First-principles data

With r2SCAN, we obtain for CoNi2Cu2 (P-3m1) a unit cell volume (Z = 1) of 54.50 Å³ and a volume per atom of 10.90 Å³.

Calculations on zinc-blende AlP (F-43m) with PBEsol yield a cell volume of 163.5 Å³ and a number of formula units Z of 4.

Calculations on Pb₂S₃Zn (#38) with SevenNet-0 (machine-learned potential) yield a volume of the unit cell of 605.5 Å³ and a number of atoms in the cell of 24.

Calculations on Cr₃Ir (#223) with r2SCAN+rVV10 yield a conventional cell volume (8 atoms) of 103.5 Å³.

Calculations on manganese tetraboride (#14) with rVV10 yield a unit cell volume of 145.8 Å³ and a number of formula units Z of 4.

With HSE06+D3, we obtain for I₃La₃Ru (#11) a unit cell volume (Z = 2) of 478.8 Å³.

Calculations on MgSTe₄Zn₄ (#119) with vdW-DF-C09 yield a volume of the conventional unit cell of 554.7 Å³ and a number of formula units Z of 2.

Calculations on CaCuRuGe2 (I-4m2) with LDA yield a unit cell volume (10 atoms) of 168.4 Å³.

With PBEsol, we obtain for zinc blende gallium nitride (#216) a cell volume V of 90.92 Å³, a number of atoms in the cell of 8 and a volume per atom of 11.36 Å³.

With LDA, we obtain for C₃Ge₂Si₄Sn (#160) a volume of the conventional unit cell (hexagonal axes) of 449.7 Å³ and a number of atoms in the cell of 30.

With SevenNet-l3i5 (machine-learned potential), we obtain for YSF (P4/nmm) a conventional cell volume of 116.0 Å³ and a number of formula units Z of 2.

Calculations on AsGa₅P₄ (#166) with r2SCAN yield a unit cell volume (hexagonal axes, 30 atoms) of 516.8 Å³.

With r2SCAN+rVV10, we obtain for Cu₃Sn (#194) a cell volume (8 atoms) of 110.7 Å³ and a volume per atom of 13.84 Å³.

With HSE06, we obtain for CsAlTe2 (C2/c) a unit cell volume of 685.9 Å³, a number of atoms in the cell of 16 and a volume per atom of 42.87 Å³.

With PBEsol, we obtain for Cd₂MgTe₃ (#119) a unit-cell volume (12 atoms) of 407.4 Å³.

With HSE06, we obtain for BiGa₂Ir₄Nb₄Sb (#82) a conventional cell volume of 456.1 Å³ and a number of formula units Z of 2.